Computed values

Calculations on AgKC2N2 (#12) with GAM yield an average high-frequency dielectric constant of 2.304 and a directionally averaged long-wavelength refractive index of 1.518. In experiments on AgKC2N2 (P-31c), the refractive index is 1.63 (at 589 nm, along c, 298 K).